rhombohedral Ni3PdSe6 (R3, no. 146) was studied in r2SCAN, where its E_hull equals 60 meV atom⁻¹, its energy of cohesion equals 3.62 eV per atom, its total DOS at the Fermi energy equals 0.45 per eV per atom, its unrenormalized Sommerfeld coefficient γ0 equals 10.7 mJ/(mol K²) and its density equals 6.91 g cm⁻³.